Computed values

PBE+D3(BJ) run on AlB5Sb6 (P-6m2) finished: cell volume = 252.6 Å³, number of atoms in the cell = 12
r²SCAN run on MgBeSe2 (I-42d) finished: unit cell volume = 341.4 Å³, number of formula units Z = 4